Simulation summary

Within PET-MAD-S 1.6 (machine-learned potential), Ba$_{2}$F$_{8}$Sn [C2/m] is found to have a unit cell volume (Z = 2) of 404.8 Å³.

Within r2SCAN, Ba3Mn2S6 [I4/mmm] is found to have a unit cell volume of 562.5 Å³ and a number of atoms in the cell of 22.

Within CHGNet 0.3.0 (machine-learned potential), bcc Sb is found to have a unit cell volume of 54.86 Å³, a number of atoms in the cell of 2 and a volume per atom of 27.43 Å³.

Cd$_{3}$O$_{6}$SnZn$_{2}$ [P3m1] was studied in PBE, where its unit cell volume (24 atoms) equals 380.5 Å³.

Within r2SCAN, Ce$_{6}$O$_{12}$Sc [R$\bar{3}$] is found to have a unit cell volume (hexagonal axes) of 844.7 Å³ and a number of formula units Z of 3.

Within r2SCAN+D4, ISbTe [C2/m] is found to have a unit cell volume (12 atoms) of 435.2 Å³ and a volume per atom of 36.27 Å³.

Within PBEsol, GeLa$_{3}$S$_{2}$ [C2/c] is found to have a unit cell volume (24 atoms) of 630.0 Å³.

Within r2SCAN, GePd$_{5}$Sn [P4/mmm] is found to have a unit cell volume of 112.7 Å³, a number of formula units Z of 1 and a volume per atom of 16.10 Å³.

Within r2SCAN, CaO$_{4}$Sb$_{2}$ [P2$_{1}$/m] is found to have a unit cell volume (Z = 2) of 239.4 Å³.

Within HSE06, Ag$_{2}$In$_{2}$STe$_{3}$ [C2] is found to have a unit cell volume (16 atoms) of 505.4 Å³ and a volume per atom of 31.59 Å³.

Within PBEsol, HfSn$_{3}$Ti$_{3}$Zr$_{2}$ [Amm2] is found to have a unit cell volume of 363.0 Å³, a number of formula units Z of 2 and a volume per atom of 20.17 Å³.

AlGa$_{2}$Zr [I$\bar{4}$m2] was studied in MACE-MPA-0 (machine-learned potential), where its unit cell volume (Z = 2) equals 137.5 Å³.

InSb$_{2}$Zn$_{2}$ [P$\bar{3}$m1] was studied in HSE06, where its unit cell volume (5 atoms) equals 126.6 Å³.

Within LDA, ZrTiSe3Te [P3m1] is found to have a unit cell volume (6 atoms) of 137.6 Å³ and a volume per atom of 22.93 Å³.

Au$_{2}$BiCu$_{2}$Sn [I4mm] was studied in PBEsol, where its unit cell volume equals 224.9 Å³ and its number of atoms in the cell equals 12.

Ni$_{3}$RhRu$_{4}$ [Imm2] was studied in r2SCAN, where its unit cell volume (Z = 2) equals 200.7 Å³.

CaGaGeRh$_{3}$ [P$\bar{6}$m2] was studied in HSE06, where its unit cell volume equals 102.4 Å³, its number of formula units Z equals 1 and its volume per atom equals 17.07 Å³.

AsCa$_{2}$F [Pmmn] was studied in r2SCAN, where its unit cell volume (Z = 2) equals 178.2 Å³.

Ge$_{2}$Pt$_{3}$SiTi$_{3}$ [P$\bar{6}$2m] was studied in r2SCAN, where its unit cell volume (9 atoms) equals 138.0 Å³.

Within WC, In$_{3}$Sr [Pm$\bar{3}$m] is found to have a unit cell volume of 109.8 Å³ and a number of atoms in the cell of 4.

Nb [Im-3m] was studied in PBEsol, where its unit cell volume equals 35.10 Å³ and its number of atoms in the cell equals 2.

Cd$_{3}$O$_{4}$Zn [Cmmm] was studied in PBEsol, where its unit cell volume equals 196.5 Å³, its number of formula units Z equals 2 and its volume per atom equals 12.28 Å³.

CuF$_{6}$V [R$\bar{3}$] was studied in GAM, where its unit cell volume (hexagonal axes) equals 320.7 Å³ and its number of formula units Z equals 3.

wurtzite MgO was studied in PBEsol, where its unit cell volume (Z = 2) equals 47.33 Å³.

Cd6S2Se3Te [P3m1] was studied in PET-OMAD-S+D3(BJ) (machine-learned potential), where its unit cell volume (12 atoms) equals 324.1 Å³.

K2ZnGeO4 [Pca21] was studied in HSE06, where its unit cell volume equals 987.5 Å³ and its number of formula units Z equals 8.

Within PBEsol, Ba2ZnH6 [Fmmm] (remark: doubtful: it relaxed to a cell whose proportions differ from the given one's by over 8%) is found to have a unit cell volume of 469.2 Å³, a number of formula units Z of 4 and a volume per atom of 13.03 Å³.

Within r2SCAN+rVV10, MoWSe2Te2 [P3m1] is found to have a unit cell volume of 138.0 Å³ and a number of formula units Z of 1.

Within PBEsol, AgCs$_{2}$CuTe$_{2}$ [P$\bar{6}$m2] is found to have a unit cell volume (6 atoms) of 207.9 Å³.

Within r2SCAN, Cd7S3Te4 [Imm2] is found to have a unit cell volume of 857.3 Å³, a number of atoms in the cell of 28 and a volume per atom of 30.62 Å³.

CoTeY$_{3}$ [P2$_{1}$/m] was studied in MACE-MPA-0 (machine-learned potential), where its unit cell volume equals 260.6 Å³ and its number of atoms in the cell equals 10.

TiSnO4 [I-4m2] was studied in PBEsol, where its unit cell volume equals 151.8 Å³ and its number of atoms in the cell equals 12.